Calculated properties

According to r2SCAN, a Li-on-Zn substitution (Li_Zn) (4-fold site) in AgAu4Ba2Zn3 [C222] (1 in 9) has a density of states within about 0.4 eV of the Fermi level of 0.379 states/eV per atom.
According to r²SCAN+rVV10, CoFe2Ni3Pt2 [P4mm] has a density of states within about 0.4 eV of the Fermi level of 0.625 states/eV per atom, a spin polarisation near the Fermi level of -50.56 % and a largest spin moment on one atom of 3.307 μB.
According to rSCAN, RuAl2 [Pnma] has a density of states within about 0.4 eV of the Fermi level of 0.364 states/eV per atom.
At the r2SCAN level, As2BaOTi2 [P4/mmm] shows a density of states within about 0.4 eV of the Fermi level of 0.518 states/eV per atom.
At the rev-vdW-DF2+SOC level, a two-dimensional crystal of CoH2O2 (spins parallel) shows a density of states within about 0.4 eV of the Fermi level of 0.624 states/eV per atom, a largest spin moment on one atom of 2.596 μB and a largest orbital moment on one atom, in size of 0.256 μB.
According to mBEEF, CoIrZr [Imma] has a density of states within about 0.4 eV of the Fermi level of 1.087 states/eV per atom.
According to HSE06, Co6NiTa2V2 [P3m1] has a density of states within about 0.4 eV of the Fermi level of 0.415 states/eV per atom.
At the r2SCAN level, Ge2Nb9Pd25 [Cm] (close pair) shows a density of states within about 0.4 eV of the Fermi level of 0.559 states/eV per atom and an interaction energy of the pair (negative for attraction) of 1.058 eV.
According to vdW-DF, TaTi4S7Se3 [P3m1] (on the lattice of TaSn4S7Se3) has a density of states within about 0.4 eV of the Fermi level of 0.563 states/eV per atom.
At the r²SCAN+D3(BJ) level, HfSe6Te2Zr3 [P3m1] (at 4.5 GPa) shows a density of states within about 0.4 eV of the Fermi level of 0.200 states/eV per atom.
At the HSE06 level, Ba2Rh4Ga2AsP [Amm2] shows a density of states within about 0.4 eV of the Fermi level of 0.217 states/eV per atom, a shear modulus (Hill average) of 46.57 GPa, a Young's modulus (Hill average) of 114.3 GPa, a highest zone-centre vibration of the computed cell of 367.5 cm⁻¹, a Poisson's ratio (Hill average) of 0.227 and a longitudinal speed of sound in a polycrystal of 4.215 km/s.
According to r²SCAN+D3(BJ), Bi9Cd4Sr9 [Pbam] (-1% biaxial strain in the (010) plane) has a density of states within about 0.4 eV of the Fermi level of 0.257 states/eV per atom, an energy relative to the unstrained cell of 1.378 meV/atom and a mean in-plane stress, positive in tension of -0.686 GPa.
According to BEEF-vdW, Ba3O3S4V2 [P63] has a density of states within about 0.4 eV of the Fermi level of 0.223 states/eV per atom, a spin polarisation near the Fermi level of 90.96 % and a largest spin moment on one atom of 1.829 μB.
According to r²SCAN+D3(BJ), a neutral Rh vacancy in Ta5NbRh2 [P-4m2] (32-atom cell) has a density of states within about 0.4 eV of the Fermi level of 0.727 states/eV per atom.
According to r²SCAN+rVV10, Pt substituting for Pd (next to 6 Sn and 3 Y) in YPdSn [P31m] (1 in 9) has a density of states within about 0.4 eV of the Fermi level of 0.363 states/eV per atom.
According to r2SCAN, Au2InSn [Pm] (Pm order with 0% unlike pairs) has a density of states within about 0.4 eV of the Fermi level of 0.374 states/eV per atom.
At the PBEsol level, a neutral Pd vacancy (V_Pd) (site 3 of 3) in Pd5Sn [Cmmm] (36-atom cell) shows a density of states within about 0.4 eV of the Fermi level of 0.743 states/eV per atom.
At the PBEsol level, Sn substituting for Ga in SrAg3Ga2 [P6/mmm] (1 in 12) shows a density of states within about 0.4 eV of the Fermi level of 0.452 states/eV per atom.
At the PBEsol level, a Pt-on-Ir substitution (Pt_Ir) in AlCoIrTi [F-43m] (1 in 8) shows a density of states within about 0.4 eV of the Fermi level of 0.564 states/eV per atom, a net spin moment of the cell of 8.765 μB and a largest spin moment on one atom of 1.000 μB.
At the BEEF-vdW level, a neutral Zn vacancy in ZrMoZn4 [F-43m] (24-atom cell) shows a density of states within about 0.4 eV of the Fermi level of 0.745 states/eV per atom.
At the HSE06 level, a neutral interstitial Cu atom (Cu_i) in F6NaRb2Ru [Fm-3m] (30-atom cell) (remark: doubtful: the smearing may have much effect on the result) shows a density of states within about 0.4 eV of the Fermi level of 0.132 states/eV per atom, a spin polarisation near the Fermi level of -31.75 %, a net spin moment of the cell of 1.526 μB and a largest spin moment on one atom of 0.643 μB.
According to vdW-DF-C09, Br4I4LaSc3 [Cm] has a density of states within about 0.4 eV of the Fermi level of 0.704 states/eV per atom.
According to SG4, HfS2Sn [R-3m] has a density of states within about 0.4 eV of the Fermi level of 0.433 states/eV per atom.
At the PBEsol level, a neutral O vacancy (Vac_O) (site 1 of 3) in O8V3Zn2 [C2/m] (26-atom cell) shows a density of states within about 0.4 eV of the Fermi level of 0.443 states/eV per atom, a spin polarisation near the Fermi level of 47.96 %, a net spin moment of the cell of 1.998 μB and a largest spin moment on one atom of 0.911 μB.
At the WC level, a Ga-on-Ni substitution (Ga_Ni) in NiSi (nickel monosilicide) [Pmmn] (1 in 16) shows a density of states within about 0.4 eV of the Fermi level of 0.355 states/eV per atom.
According to r2SCAN, NbS4Ta [P2/m] has a density of states within about 0.4 eV of the Fermi level of 0.488 states/eV per atom.
According to WC, BiScZr [I4/mmm] has a density of states within about 0.4 eV of the Fermi level of 0.977 states/eV per atom.
At the r²SCAN+rVV10 level, Sb substituting for Ge (site 3 of 3) in Ge3Bi2Te6 [P1] (1 in 9) (remark: doubtful) shows a density of states within about 0.4 eV of the Fermi level of 0.398 states/eV per atom.
At the PBEsol level, AuPt3Sn8 [R-3] (at 6 GPa) shows a density of states within about 0.4 eV of the Fermi level of 0.478 states/eV per atom.
According to PBEsol, an Ag-on-Au substitution (Ag_Au) in AuPd2Pt [C2/m] (1 in 9) has a density of states within about 0.4 eV of the Fermi level of 1.261 states/eV per atom.
According to LDA, CaCuO2 [P4/mmm] has a density of states within about 0.4 eV of the Fermi level of 0.192 states/eV per atom.
At the PBEsol level, a neutral Al-on-Ti antisite defect (Al_Ti) (site 1 of 2) in AlCTi2 [R3m] (64-atom cell) shows a density of states within about 0.4 eV of the Fermi level of 0.439 states/eV per atom.